Compound & Space group & Functional & Result \\
\hline
triclinic MgAgLiSiSe3Te & P1 & HISS+SOC & conventional cell volume (Z = 1) 204.8 Å³; volume per atom 25.60 Å³ \\
Ti2Ni4CdGa & P4/mmm & LDA & unit cell volume 100.4 Å³; number of atoms in the cell 8; volume per atom 12.56 Å³ \\
SnMoCl$_6$ & No. 3 & r2SCAN+U+rVV10 & conventional cell volume (16 atoms) 433.6 Å³ \\
Ti$_2$GaSi$_3$ & No. 38 & PET-OMAD-S (machine-learned potential) & volume of the unit cell 171.4 Å³; number of formula units Z 2 \\
C11b TaNi$_2$ & - & PBEsol & unit cell volume (Z = 2) 76.62 Å³; volume per atom 12.77 Å³ \\
Ca$_2$TiSnO$_6$ & No. 225 & HISS & unit-cell volume (Z = 4) 478.2 Å³ \\
Li3AlGa2S6 & Cm & PBEsol & unit cell volume (Z = 2) 422.7 Å³ \\
Hg$_5$GaP$_2$O & No. 29 & r2SCAN+rVV10 & cell volume 774.4 Å³; number of atoms in the cell 36 \\
Au$_8$Zn$_2$Ga & No. 12 & MACE-MPA-0 (machine-learned potential) & volume of the unit cell 384.6 Å³; number of formula units Z 2; volume per atom 17.48 Å³ \\
KCuH$_2$ & No. 70 & r2SCAN & conventional cell volume 1012 Å³; number of formula units Z 16 \\
Na$_3$MgMn$_2$O$_6$ & No. 1 & r2SCAN+U & unit cell volume 123.6 Å³; number of formula units Z 1; volume per atom 10.30 Å³ \\
HgPbTe$_2$ & No. 115 & vdW-DF-cx & volume of the conventional unit cell 163.2 Å³; number of atoms in the cell 4 \\
K2TlInAu4I8 & P222 & WC & unit-cell volume 550.8 Å³; number of formula units Z 1 \\
Li$_4$NaF$_5$ & No. 139 & PBEsol & unit cell volume 182.8 Å³; number of formula units Z 2 \\
anatase TiO2 & I41/amd & GFN1-xTB (tight binding) & unit-cell volume (Z = 4) 122.1 Å³; volume per atom 10.18 Å³ \\
BaSi$_2$ & No. 186 & PET-MAD-S 1.6 (machine-learned potential) & cell volume V 159.6 Å³; number of atoms in the cell 6 \\
Mg$_2$Zr$_6$Co$_5$Ru$_3$ & No. 6 & MACE-MPA-0 (machine-learned potential) & conventional cell volume 257.6 Å³; number of formula units Z 1 \\
ZnSe$_7$ & No. 5 & r2SCAN+rVV10 & conventional cell volume (16 atoms) 409.6 Å³; volume per atom 25.60 Å³ \\
orthorhombic PtSi & Pnma & B3LYP & volume of the conventional unit cell (Z = 4) 126.5 Å³ \\
MnCr2O4 & Fd-3m & r2SCAN & cell volume 595.3 Å³; number of formula units Z 8 \\
GaAl$_3$N$_4$ & No. 6 & CHGNet 0.3.0 (machine-learned potential) & volume of the unit cell 87.01 Å³; number of formula units Z 1; volume per atom 10.88 Å³ \\
Zn$_2$SSe & No. 156 & MACE-MPA-0 (machine-learned potential) & volume of the conventional unit cell 88.03 Å³; number of atoms in the cell 4; volume per atom 22.01 Å³ \\
TlBiO$_4$ & No. 26 & r2SCAN & cell volume 175.8 Å³; number of formula units Z 2 \\
Nb$_3$Mo$_3$CuAl & No. 25 & PET-OMat-S (machine-learned potential) & unit cell volume 129.7 Å³; number of formula units Z 1 \\